Computed values

| Formula | Theory | Remark | Result |
|---|---|---|---|
| PbI₂ (0001)/TlI (010) | r2SCAN+rVV10 | - | work of interfacial separation 0.205 J/m2; minimum interfacial distance 3.74 Å; interfacial dipole energy -0.0295 eV |
| CoSn₂ (110)/BaSi₂O₅ (100) | r2SCAN+rVV10 | this method failed a lab check: work of separation | work of interfacial separation 0.48 J/m2 |
| Cmcm BaZnOS(001) on Pmn21 AgCd2GaS4(010) | r2SCAN+rVV10 | - | work of interfacial separation 0.562 J/m2; minimum interfacial distance 2.45 Å; interfacial dipole energy -0.324 eV |
| R-3 MnTiO3(0001) on R-3m Sb2Te3(0001) | r2SCAN+rVV10 | - | work of interfacial separation 0.637 J/m2; minimum interfacial distance 2.82 Å; interfacial dipole energy -0.731 eV |
| SrTiO₃ (100)/AlSb (100) | r2SCAN+rVV10 | - | work of interfacial separation 1.55 J/m2; minimum interfacial distance 1.85 Å; interfacial dipole energy -0.883 eV |
| Nb (100)/Cu₃Au (100) | r2SCAN+rVV10 | - | work of interfacial separation 3.56 J/m2; minimum interfacial distance 2.55 Å; work function of the film minus that of the substrate -0.96 eV |
| MoO₃ (100)/Ac₂O₃ (0001) | r2SCAN+rVV10 | - | work of interfacial separation 0.40 J/m2; minimum interfacial distance 2.73 Å; interfacial dipole energy 0.92 eV |
| ZnV₂O₆ (001)/rhombohedral Al₂O₃ (01-12) | r2SCAN+rVV10 | - | work of interfacial separation 1.43 J/m2; minimum interfacial distance 1.82 Å; interfacial dipole energy -0.714 eV |
| ZrN (100)/Nb₃Ge (100) | r2SCAN+rVV10 | - | work of interfacial separation 2.64 J/m2; minimum interfacial distance 2.13 Å; work function of the film minus that of the substrate -1.54 eV |
| Au (001) on top of RuSi (110) (caesium chloride type) | r2SCAN+rVV10 | - | work of separation (WoS) 2.63 J/m2; metal–substrate work of adhesion Wa (not exceeding 2σ_metal) 2.63 J/m2; interlayer distance at the interface 2.14 Å |
| cubic La₂O₃ (110)/BP (110) | r2SCAN+rVV10 | - | work of interfacial separation 0.880 J/m2; minimum interfacial distance 1.39 Å; interfacial dipole energy -2.04 eV |
| CsF (100)/CsPbF₃ (100) | r2SCAN+rVV10 | - | work of interfacial separation 0.288 J/m2; minimum interfacial distance 2.91 Å; interfacial dipole energy -0.347 eV |
| As (0001)/TaAs₂ (20-1) | r2SCAN+rVV10 | - | work of interfacial separation 0.760 J/m2; minimum interfacial distance 2.64 Å; work function of the film minus that of the substrate -0.639 eV |